DFT results

P63/mmc BN(0001) on graphene / r2SCAN+rVV10 (remark: this method missed its lab check) / ion-clamped dielectric constant of the film perpendicular to its plane 2.73
LaOBr(001)/IrO<sub>2</sub>(110) interface / r2SCAN+rVV10 (remark: this method missed its lab check) / ion-clamped dielectric constant of the film perpendicular to its plane 4.27
ferroelectric orthorhombic HfO<sub>2</sub>(110)/RuAl(110) interface / r2SCAN+rVV10 (remark: this method missed its lab check) / ion-clamped dielectric constant of the film perpendicular to its plane 4.78